monoclinic Zn4CoIr7 (C2, No. 5)
functional: DFT-PBEsol
mean distance between the zinc site and the 12 closest atoms: 2.677 angstrom